First-principles data

| formula | symmetry | case | method | remark | result |
|---|---|---|---|---|---|
| TbTiO3F | C2/m, monoclinic | - | TASK | 4f levels left out | excess of the minimum direct energy gap over Eg (DFT, TASK functional) 0.12 eV |
| MgZrRh | Pnma, orthorhombic | (001) facet, d_slab = 12.2 Å | PBEsol | - | computed energy gap 0.00 eV |
| Pb3Bi2S6 | Cmcm | - | r2SCAN+D3 | - | B0 53 GPa |
| Zr3Ir2PdAl3 | P-62m, hexagonal | - | r2SCAN | - | elastic stiffness C11 254 GPa; elastic stiffness C12 104 GPa; elastic stiffness C13 150 GPa; elastic stiffness C33 184 GPa; elastic stiffness C44 98.2 GPa |
| Sc4Al2O9 | P-3c1, trigonal | (01-12) facet | r2SCAN | - | surface semi-local DFT ionization potential (IP) 6.18 eV; depth of the conduction band minimum below the vacuum level in semilocal DFT 1.28 eV |
| TaNb2Mo5 | I4/mmm | (100) surface, 6.7 Å film | rMS-RPBEl | - | electron work function 4.50 eV |
| Heusler Ni2TiGa | - | (110) facet, terminated by Ni2TiGa over Ni2TiGa | r2SCAN | - | electron work function 4.35 eV |
| HgZn3S2Se2 | Amm2 | - | PET-OMAD-S (machine-learned potential) | - | B0 64 GPa |